- non-crystalline germanium-arsenic-selenium (22 at.% Ge, 42 at.% As and 36 at.% Se): r2SCAN with HSE06's shift (remark: a learned potential made the glass; this method failed a lab check: Tauc gap, between like materials) computed Tauc gap energy ET 1.043 eV
- amorphous Ge31Sb23Te30Se16: r2SCAN with HSE06's shift (remark: a learned potential made the glass; this method failed a lab check: Tauc gap, between like materials) computed Tauc gap energy ET 0.444 eV
- non-crystalline germanium-tellurium-selenium-sulfur (10 at.% Ge, 11 at.% Te, 5 at.% Se and 74 at.% S): r2SCAN with HSE06's shift (remark: a learned potential made the glass; this method failed a lab check: Tauc gap, between like materials) computed Tauc gap energy ET 1.707 eV
- non-crystalline Sn-Al-O (cation ratio Sn:Al = 70:30): r2SCAN with HSE06's shift (remark: a learned potential made the glass) computed Tauc gap energy ET 2.816 eV, index of refraction (n) for 633 nm light 1.968
- non-crystalline Si-K-Zn-O (cation ratio Si:K:Zn = 50:28:22): r2SCAN with HSE06's shift (remark: a learned potential made the glass) computed Tauc gap energy ET 4.583 eV, index of refraction (n) for 633 nm light 1.530
- non-crystalline Si30.9Al10.9O18.6N39.6: r2SCAN with HSE06's shift (remark: a learned potential made the glass) computed Tauc gap energy ET 5.052 eV, index of refraction (n) for 633 nm light 1.892
- non-crystalline Si39.3Mg3O10.4N47.4: r2SCAN with HSE06's shift (remark: a learned potential made the glass) computed Tauc gap energy ET 4.600 eV, index of refraction (n) for 633 nm light 1.945
- non-crystalline (Hf0.68Si0.32)O2: r2SCAN with HSE06's shift (remark: a learned potential made the glass) computed Tauc gap energy ET 5.667 eV, index of refraction (n) for 633 nm light 1.910